| compound | space group | method | unit cell volume [Å³] | number of atoms in the cell | volume per atom [Å³] |
|---|---|---|---|---|---|
| ordered Hf₀.₂₅Zr₀.₂₅Ti₀.₅O₂ | Cmm2 | SevenNet-0 (machine-learned potential) | 284.4 | 24 | 11.85 |